DFT results

tetragonal ZrOS(100), top layer ZrOS, then ZrOS by r2SCAN → outward displacement of the outermost Zr atoms relative to the slab centre -0.10 Å, outward displacement of the outermost O atoms relative to the slab centre 0.68 Å, outward displacement of the outermost S atoms relative to the slab centre -0.02 Å
tetragonal RhCoY2 (space group P4/mmm, tetragonal) by r2SCAN → average Bader volume per Y atom 15.2 Å³, average Bader volume per Co atom 22.1 Å³, average Bader volume per Rh atom 26.6 Å³
tetragonal Au3AgBa2Ge4 (space group P-4m2, tetragonal) by r2SCAN → total DOS at the Fermi energy calculated with SOC 0.41 per eV per atom
tetragonal C8H24N2O4S (space group P42/nmc, tetragonal) by r2SCAN+rVV10 → bulk modulus B 20 GPa
monoclinic Co5Cu3Sr6Ba2O24 (space group P2, monoclinic) by HSE06 → calculated bandgap energy 0.00 eV
Rh2As (space group Pnma) by r2SCAN → density of states at the Fermi energy 0.67 per eV per atom
CdF2(111) [Fm-3m]/MgTe(10-10) [P63mc] stack by r2SCAN+rVV10 → work of separation per unit area 0.867 J m-2, shortest distance across the interface 1.83 Å, interface dipole barrier -0.528 eV
Tl4CaCd3F12 (space group Im-3m) by r2SCAN with spin–orbit coupling → spin splitting of the valence band 0.00 meV, valence-band spin-splitting strength αv 0.00 eV Å, energy separation of the spin-split conduction bands 0.00 meV, spin-splitting coefficient αCB 0.00 eV Å